Computed values

* trigonal Pt₃CuAg₂(101̄1) slab (space group P3̄m1), Pt termination above Cu: r²SCAN vacuum work function 5.11 eV
* monoclinic KGaH₃BP₂O₁₀ (space group C2/c): HSE high-frequency dielectric constant 2.54, index of refraction 1.59, double refraction 0.042, sub-gap reflectivity R 0.052, electronic polarisability 14.9 Å³ per formula unit
* orthorhombic Ba₄InTaO₈ (space group Cmmm), free carriers (electrons): r2SCAN with spin–orbit coupling Seebeck coefficient at 300 K and a carrier concentration of 1e+18 cm⁻³ -441 μV K⁻¹, Seebeck coefficient at 300 K and a carrier concentration of 1e+19 cm⁻³ -253 μV K⁻¹, Seebeck coefficient at 300 K and a carrier concentration of 1e+20 cm⁻³ -123 μV K⁻¹, Seebeck coefficient at 300 K and a carrier concentration of 1e+21 cm⁻³ -47 μV K⁻¹
* orthorhombic niobium dioxide bromide (space group Pnma): r2SCAN+rVV10 with independent particles and HSE06's gap, at long wavelengths long-wavelength birefringence in the independent-particle approximation 0.072, static refractive index in the independent-particle approximation 2.30
* tetragonal CaGa₈ (space group I4/mmm): r²SCAN 3d-projected local density of states at the Fermi level per eV per calcium atom 0.24, 4s-projected local density of states at the Fermi level per eV per gallium atom 0.096, 4p-projected local density of states at the Fermi level per eV per gallium atom 0.25
* rhombohedral InGeSe (space group R3̄m): r2SCAN+rVV10 exfoliation energy (E_exf) 16.0 meV Å⁻², exfoliation energy without dispersion correction 3.21 meV Å⁻²
* NiAuGa4 (space group P4/mmm): r²SCAN shear modulus G 36.9 GPa, tensile modulus 99.4 GPa, ν 0.35, calculated density 8.86 g/cm³, bulk modulus 107 GPa, universal elastic anisotropy (A_U) 0.32
* triclinic CeBi₂NpO₈ (space group P1̄): r²SCAN m_h* (7° from b) 1.5 m₀, hole eff. mass (23° from bc-plane normal) 3.0 m₀, hole eff. mass (5° from [101]) 7.0 m₀